Simulation summary

According to GFN1-xTB (tight binding), zinc-blende SiGe (space group No. 216) (biaxially strained by -0.5% in the (001) plane) has a calculated Eg^dir of 1.847 eV.

At the r2SCAN+rVV10 level, ZnO (space group F-43m) (+0.75% biaxial strain in the (001) plane) shows a calculated Eg^dir of 1.039 eV. Experiment gives unstrained ZnO (zinc blende, F-43m) a band gap of 3.27 eV.